Mo₂IrB₂ in #58; r2SCAN; Mo 4d projected DOS at the Fermi level (states/eV per Mo atom) 0.72; Ir 5d projected DOS at the Fermi level (states/eV per Ir atom) 0.65; B 2p projected DOS at the Fermi level (states/eV per B atom) 0.086
Mg₅Ga in #38; r2SCAN; mean atomic volume 21.1 Å³/atom
Ti₃NbSn₂ in #164; r2SCAN; average Bader volume of Ti 12.4 Å³; average Bader volume of Nb 20.2 Å³; average Bader volume of Sn 26.0 Å³
Al₂O₃ with an IrNi overlayer; r2SCAN (remark: a learned potential made the glass); separated-electrode WF 4.72 eV; rigid work of separation 1.60 J m⁻²